BaPd2Ga2Al (space group Cmcm, no. 63) was studied in r²SCAN, where its reflectance at a wavelength of 450 nm equals 52 %, its reflectance at a wavelength of 550 nm equals 52 %, its reflectance at a wavelength of 633 nm equals 56 % and its reflectance at a wavelength of 650 nm equals 56 %. Within r²SCAN, Eu3Rh4Al12 (space group P63/mmc, no. 194) is found to have a n(Eu 5d) per atom summed over filled states of 2.1, a centroid of the occupied Eu 5d PDOS (E_F = 0) of -2.76 eV, a n(Eu 4f) per atom summed over filled states of 6.8, a centroid of the occupied Eu 4f PDOS (E_F = 0) of -0.33 eV, a n(Rh 4d) per atom summed over filled states of 8.4 and a centroid of the occupied Rh 4d PDOS (E_F = 0) of -3.04 eV. Pb2TiBiSe6 (space group R-3, no. 148) (biaxially strained by -1% in the (0001) plane) was studied in r²SCAN, where its lattice constant a equals 7.251 Å, its c-axis length equals 18.67 Å, its density ρ equals 6.710 g/cm3, its average nearest-neighbour interatomic distance equals 2.685 Å, its shortest Ti–neighbor distance in the first coordination shell equals 2.562 Å and its maximum first-shell Ti–neighbour separation r_max equals 2.562 Å. a-Al0.9La0.1 was studied in r²SCAN (remark: a learned potential made the glass), where its harmonic lattice specific heat C_V at 100 K equals 0.344 J g⁻¹ K⁻¹, its harmonic lattice specific heat C_V at 150 K equals 0.467 J g⁻¹ K⁻¹, its harmonic lattice specific heat C_V at 200 K equals 0.534 J g⁻¹ K⁻¹, its harmonic lattice specific heat C_V at 250 K equals 0.571 J g⁻¹ K⁻¹, its harmonic lattice specific heat C_V at 300 K equals 0.594 J g⁻¹ K⁻¹ and its harmonic lattice specific heat C_V at 400 K equals 0.618 J g⁻¹ K⁻¹.